Calculated properties

| crystal | space group | system | functional | remark | result |
|---|---|---|---|---|---|
| BiRhTiO6 | P312 | at 600 K | r2SCAN | metallic, and in good metals electrons carry most of the heat; the lattice part leaves out scattering by electrons, so may be too high | phonon thermal conductivity 2.7 W/mK; κ_lat without phonon-isotope scattering 2.7 W/mK; lattice thermal conductivity of a polycrystal with 100 nm grains 2.2 W/mK; lattice contribution to the thermal diffusivity 0.81 mm²/s; CV per unit volume 3.29 MJ/(m³ K); heat-capacity-weighted relative anharmonic linewidth (% of phonon frequency) 5.2 |
| SrY2O4 | Pnma | Cl on O's site, site 4c at 0.07 0.25 0.58, in the growth that favours it most | r²SCAN with HSE06 band edges | further charges may be stable | defect formation energy of the +1 charge state for EF at the valence band edge -2.02 eV |